At the rev-vdW-DF2 level, CaSc2ZrO6 (space group R3) (strained +3.6% in shear between [11-20] and [0001]) shows a calculated lowest direct band-gap energy E_dir of 4.384 eV.
According to r²SCAN, Ni5Ir2GaSi2 (space group P4/mbm) has a worst-axis resistivity scaling figure of merit ρ0 × λ of 28.7 ×10⁻¹⁶ Ω m² and a transport spin polarisation of -5 %.
According to r²SCAN, CuSeS (space group P2/m) has a D(EF) of 0.45 per eV per atom.
According to r2SCAN+U, Ce2(SeO3)3 (space group Pnma) has a calculated minimum direct band gap of 1.90 eV.
At the r²SCAN level, Sc2Hf3N4 (space group P-3m1) shows a dω/dP of the highest-frequency phonon of 3.3 cm-1/GPa, a mode Grüneisen parameter γ(ω_max) of 1.19, a minimum mode Grüneisen parameter for frequencies at or above 50 cm-1 of 0.1 and a B0 of 213 GPa.
According to r2SCAN + SOC, C10H9F2N3O (space group P-1) has a band gap Eg including spin-orbit coupling (r2SCAN) of 3.81 eV.
At the HSE06 level, Tl4BiPa3O12 (space group Im-3m) shows a calculated band gap including spin-orbit coupling of 1.77 eV.
At the GGA-PBEsol level, CsCrTe2 (space group R3m) (at 1 GPa) shows a mean atomic volume of 30.3 Å³/atom.
At the r²SCAN level, BaMg2Ag2Ga2 (space group R-3m) shows an ωp of 4.66 eV, an rms electron group velocity at EF of 5.83 ×10⁵ m/s, a ρ0λ product of 15.1 ×10⁻¹⁶ Ω m², an ωp,min of 2.91 eV, a highest plasma frequency ωp in any direction of 5.32 eV and a ρλ product along the best axis of 12.3 ×10⁻¹⁶ Ω m².
According to r²SCAN, RbPrHP3O10 (space group P-1) has a magnitude of the H quadrupole coupling constant of 0.158 MHz and a maximum hydrogen nuclear quadrupole resonance (NQR) frequency of 0.124 MHz.
At the B3LYP level, AgTaO3 (space group R3c) shows a calculated minimum direct band gap of 4.12 eV.
At the r2SCAN+D4 level, CsRbLa2O4(11-20) surface (space group P-6m2) (7.4-Å-thick slab) shows a calculated bandgap of 2.29 eV.
According to HSE06, CaNiO3 (space group P63mc) has an optical dielectric constant of 5.37, a n of 2.32, a refractive index anisotropy (Δn) of 0.753, a normal-incidence reflectivity from ε∞ of 0.158 and an αe of 7.95 Å³ per formula unit.
According to r2SCAN+rVV10, Au(001) on NbC(110) (rock salt structure) has an interfacial cleavage energy of 2.72 J m⁻², a work of adhesion (limited to the metal's work of cohesion) of 2.72 J m⁻², a wetting angle of 18 degrees and a vertical distance across the interface of 2.14 Å.
According to DD-r2SCANH with spin-orbit coupling, indium titanate (In2TiO5) (space group Pnma) has a calculated bandgap of 4.37 eV.
At the r²SCAN level, Mn5Ga2Si (space group I4/mmm) shows a d(log moment)/d(log volume) of 1.12 and a bulk modulus under hydrostatic loading of 126 GPa.
At the r²SCAN level, Ta7Ir (space group Pm-3) shows an occupation n_5d per Ta atom of 4.0, a Ta 5d-band center vs. EF (occupied states) of -2.14 eV, an occupation n_5d per Ir atom of 7.8 and an Ir 5d-band center vs. EF (occupied states) of -3.36 eV.
At the WC level, LaYGa2 (space group P4/mmm) shows a mean density of states in a window of roughly ±0.2 eV centred on EF of 0.530 states/eV per atom and an average vF of 4.078 10⁵ m/s.
At the r2SCAN+rVV10 with HSE06 band edges level, P21/c TaON(100) on Pca21 ZrO2(100), fit 2 shows a valence band offset Ev(TaON) − Ev(ZrO2) of 1.07 eV and a conduction band offset Ec(TaON) − Ec(ZrO2) of -1.35 eV.
At the HSE06 level, CoFe3V2(PO4)6 (space group P1) shows a calculated bandgap of 2.70 eV.
According to HSE06, FeAu7 (space group I4/mmm) has a net magnetization of 0.00 Bohr magnetons per atom.
At the r2SCAN+rVV10 level, Rb2AgNp3S8 (space group P1) shows an occupied Np 5f band center relative to the valence band maximum of -1.13 eV, an occupation n_3p per S atom of 4.5 and an occupied S 3p band center relative to the valence band maximum of -2.39 eV.
According to r²SCAN, MgNiO2 (space group Pmmm) has a mean atomic volume of 9.1 Å³/atom.
At the r²SCAN level, GaAl4N5 (space group I-4) (under 10 GPa) shows a softest optical mode frequency at q = 0 (negative if unstable) of 263.2 cm⁻¹, a direction-averaged lattice contribution to the thermal conductivity at 300 K of 127.5 W m-1 K-1, a lattice thermal conductivity perpendicular to the c axis at 300 K of 131.2 W m-1 K-1, a lattice thermal conductivity κL along c at 300 K of 120.0 W m-1 K-1 and an average κL at 300 K (isotopically pure) of 132.8 W m-1 K-1.
At the r2SCAN+rVV10 level, 1T-platinum(IV) selenide shows an occupation n_5d per Pt atom of 8.4, a Pt 5d-band center vs. EF (occupied states) of -4.60 eV, an occupation n_4p per Se atom of 4.3 and a Se 4p-band center vs. EF (occupied states) of -4.10 eV.
At the r²SCAN level, Ba3AlF9 (space group Pnma) shows an incompressibility of 55 GPa.
At the r2SCAN+U level, Ba3Fe2O7 (space group I4/mmm) shows a mean Bader atomic volume of barium of 21.8 Å³, a mean Bader atomic volume of iron of 7.1 Å³ and a mean Bader atomic volume of oxygen of 12.5 Å³.
At the BEEF-vdW level, SrCu2Al3 (space group P6/mmm) (fixed SrAg2Al3 cell) shows a mean density of states in a window of roughly ±0.2 eV centred on EF of 0.358 states/eV per atom.
According to r2SCAN+U, CrP2O6 (space group C2/c) has a B/G ratio of 1.82, a longitudinal speed of sound of 5.25 km s⁻¹, a transverse acoustic velocity of 2.96 km s⁻¹, an average sound velocity of 3.29 km s⁻¹, a Debye temperature TD of 419 K and a minimum lattice thermal conductivity κ_min of 1.1 W m-1 K-1.
At the r²SCAN level, WRuB (space group C2/m) shows an Im ε_inter at ħω = 0.5 eV of 47, an Im ε_inter at ħω = 0.75 eV of 38, an Im ε_inter at ħω = 1 eV of 37, an Im ε_inter at ħω = 1.25 eV of 28, an Im ε_inter at ħω = 1.5 eV of 23 and an Im ε_inter at ħω = 2 eV of 26.
At the r2SCAN+rVV10 level, Cs4PtP2 (space group R-3m) shows an occupation n_5p per Cs atom of 6.0, an occupied Cs 5p band center relative to the valence band maximum of -9.68 eV, an occupation n_5d per Pt atom of 9.0, an occupied Pt 5d band center relative to the valence band maximum of -2.62 eV, an occupation n_3p per P atom of 4.3 and an occupied P 3p band center relative to the valence band maximum of -1.49 eV.
At the r2SCAN+rVV10 level, K3AuO(110) [Pm-3m] deposited on MgB7(011) [Imma] shows a work of separation (WoS) of 1.20 J m⁻², a minimum atom–atom distance between film and substrate of 1.92 Å and an interfacial dipole of -3.79 eV.